DFT results

Q: What does HSE06 give for K2MgCl2I2 (space group I4/mmm) (at 2 GPa)?
A: The lattice parameter a is 4.928 angstrom, the c-axis lattice parameter is 17.21 angstrom, the mass per unit volume is 3.396 g/cm^3, the mean NN distance is 2.834 angstrom, the shortest I nearest-neighbour distance is 2.888 angstrom and the maximum distance from I to its first-shell neighbors is 2.888 angstrom.

Q: What does r²SCAN + SOC give for n-type conduction in ZnH4C4O4 (zinc succinate) (space group #15)?
A: The thermoelectric power at 900 K and a carrier density of 1e+18 cm⁻³ is -830 uV/K, the thermoelectric power at 900 K and a carrier density of 1e+19 cm⁻³ is -631 uV/K, the thermoelectric power at 900 K and a carrier density of 1e+20 cm⁻³ is -433 uV/K and the thermoelectric power at 900 K and a carrier density of 1e+21 cm⁻³ is -234 uV/K.

Q: What does r²SCAN give for MgSn2As2 (space group #166)?
A: The calculated electronic band gap is 0.00 eV.

Task: estimate the r²SCAN+rVV10 and r²SCAN result for gamma-diindium triselenide.
Answer: highest electromechanical coupling k² in the thickness-shear mode 0.4 %, maximum e_31,f of a clamped film 0.13 C/m² and largest energy harvesting figure of merit e_31,f²/ε 0.1 GPa

Task: estimate the r²SCAN result for SnPb3STeSe2 (space group #25) (+1% uniaxial strain along [100]).
Answer: ΔE vs. the undeformed cell 0.537 meV atom⁻¹ and applied uniaxial stress (σ > 0 for tension) 0.546 GPa

Q: What does r²SCAN give for Na6CoS4 (space group P63mc)?
A: The B/G ratio is 2.16, the longitudinal sound velocity is 4.92 km s⁻¹, the transverse speed of sound is 2.63 km s⁻¹, the average sound velocity is 2.94 km s⁻¹, the Debye temp. is 316 K and the theoretical minimum κ_L is 0.74 W/mK.

Q: What does r²SCAN with HSE06 band edges give for N on O's site in Ba2ZnMoO6 (space group Fm-3m)?
A: The zero-phonon line (ZPL) for electron capture at q = 0 is 2.18 eV, the Franck–Condon shift for electron capture at charge 0 is 1.33 eV, the mean energy of the phonons coupled to electron capture by a center of charge 0 is 54 meV, the lower bound to the Huang-Rhys S factor for electron capture at a centre in charge state 0 is 24.9, the configuration-coordinate crossing-point barrier for electron capture by the 0 charge state is 0.13 eV and the peak emission energy E_em for electron capture at charge 0 (if radiative) is 0.84 eV.

Task: estimate the r²SCAN result for ordered CuGeAs0.5P1.5 (space group #5).
Answer: 400–700 nm absorption cross section per volume of a sphere in water in the small-particle limit 13 μm²/μm³ and 700–1350 nm absorption cross section per volume of a sphere in water in the small-particle limit 15 μm²/μm³

Q: What does HSE06+D3 give for ZnSe (space group P6222)?
A: The magnetic moment is 0.00 μB/atom.

Task: estimate the r²SCAN+U result for Ni3Se4O10Cl2 (space group #12).
Answer: electron effective mass 7.20 m_e

Q: What does r²SCAN give for Zr6VGa2 (space group #189)?
A: The logarithmic volume derivative of the magnetic moment is 11.1 and the inverse volume compressibility is 89.5 GPa.

Task: estimate the r²SCAN result for LaIrGa2Al4 (space group P4/mmm).
Answer: unscreened Drude plasma energy 4.63 eV, smallest eigenvalue of the unscreened plasma frequency tensor 4.00 eV, energy of the lowest plasmon mode 14.87 eV, −ε_1/ε_2 at 633 nm 0.07, solar absorptance of an opaque sample 41 % and visible light transmittance of a 10 nm film 28 %

Task: estimate the r²SCAN+rVV10 shifted to the HSE06 gap result for TlSnS3 (space group P-1).
Answer: 589 nm refractive index along an indicatrix axis inclined at 3° to b 2.67, index of refraction for 589 nm light polarized perpendicular to the bc-plane 2.90 and RI at 589 nm (23° from the c axis) 3.11

Task: estimate the HSE06 result for ordered Cu2Zn0.5Hg0.5GeSe3Te (space group #38) (remark: doubtful: it includes the strain energy of another functional's geometry).
Answer: mixing energy relative to Cu2HgGeSe3Te and Cu2ZnGeSe3Te in the Amm2 structure 9.081 meV atom⁻¹

Q: What does PBEsol give for MgSnZnSe3 (space group #156)?
A: The mass per unit volume is 5.689 g/cm^3, the mean NN distance is 2.740 angstrom, the lattice parameter a is 3.929 angstrom, the c-axis lattice parameter is 9.723 angstrom and the mean Mg-site bond distance (CN = 6) is 2.746 angstrom.

Task: estimate the r²SCAN result for Zr2CoAl3 (space group #166).
Answer: ΔH_f -0.55 eV/atom